DFT results

With DFT (r2SCAN), we obtain for monoclinic Mg1 O6 V2 in #12 (+0.8% (001) biaxial strain) (remark: doubtful: this method may have relaxed the cell to another structure than the given one) a frequency of the lowest Γ-point optical mode (negative values denote imaginary frequencies) of 102.7 cm⁻¹ and an ε_∞ (isotropic average) of 3.861.